Simulation summary

| compound | space group | method | remark | result |
|---|---|---|---|---|
| V₃TeI₄Br₃ | P1, triclinic | r²SCAN+U+rVV10 | - | cell volume V (Z = 1) 339.9 Å³ |
| Sc2Se3 | P21/m | hybrid DFT (HSE06) | - | cell volume 247.8 Å³; number of atoms in the cell 10; volume per atom 24.78 Å³ |
| RbTaF₃ | Pm3̄m, cubic | hybrid DFT (HSE06) | doubtful: the cells may be in different spin or electronic states, so their differences needn't come from the stated change | cell volume V 80.32 Å³; number of atoms in the cell 5 |
| V₃SiO₈ | I222, orthorhombic | PBE+U | - | conventional cell volume 226.8 Å³; number of formula units Z 2 |